Simulation summary

Crystal; Space group; Method; Remark; Result
VNbTa₂Se₁₆; I422; DFT (PBEsol); another spin order may be lower; net moment 0.59 μB/formula unit
Zr₂Sc₂C₃Cl₂; P3̄m1; r2SCAN+rVV10; -; net magnetic moment 0.00 μB/formula unit
Nb₄RuN₃H₂; P6̄m2; DFT (r2SCAN); -; total spin moment 0.00 μB/formula unit
RuGe2; C2/m; DFT (r2SCAN); -; net moment 0.00 μB/formula unit